[r²SCAN] rhombohedral Ru3TaO8 (R-3): volume of the unit cell (hexagonal axes, Z = 3) = 353.1 Å³
[HSE] orthorhombic Tl2AlZn3Y3La3 (Imm2): volume of the unit cell = 642.2 Å³, number of atoms in the cell = 24
[GGA-PBEsol] tetragonal Co8Ru4W2NbTi (I4mm): volume of the unit cell (Z = 2) = 389.9 Å³
[r²SCAN] Fe3In (P63/mmc): volume of the unit cell (8 atoms) = 113.0 Å³
[Stillinger-Weber (force field)] Cd2STe (Pmn21): volume of the unit cell = 232.7 Å³, number of atoms in the cell = 8
[r²SCAN] trigonal La2SbH3 (P-3m1): volume of the unit cell (Z = 1) = 111.3 Å³
[PET-OMat-S (machine-learned potential)] rhombohedral Ge3Sn4 (R3m): volume of the unit cell (hexagonal axes) = 1305 Å³, number of formula units Z = 6
[GGA-PBEsol] Si3Ge5 (P-43m): volume of the unit cell = 174.5 Å³, number of atoms in the cell = 8